Computed values

Within SevenNet-l3i5 (machine-learned potential), Al6GaN3As4 in R3m is found to have a frequency of the lowest Γ-point optical mode (negative values denote imaginary frequencies) of 32.87 cm-1.
Ga4PAsSb2 in R3m (at 6 gigapascals) was studied in HISS (remark: doubtful), where its calculated bandgap equals 0.68 eV.
Within a learned potential, harmonic, on a structure that the potential relaxed and DFT didn't, SrLa2ZnO5 in I4/mcm is found to have a MLIP-predicted lowest ω_opt(Γ) (< 0 if imaginary) of 44 cm-1, a MLIP highest zone-center phonon frequency without the non-analytical correction of 666 cm-1, a MLIP-predicted frequency of the softest cell-doubling mode (negative for an unstable mode) of -97 cm-1, a MLIP minimum phonon frequency ω_min (negative if imaginary, otherwise 0) of -97 cm-1 and a highest phonon frequency from a machine-learned interatomic potential of 699 cm-1.
Cd3SeS2 in Fdd2 was studied in HSE06 hybrid DFT, where its calculated bandgap equals 1.86 eV.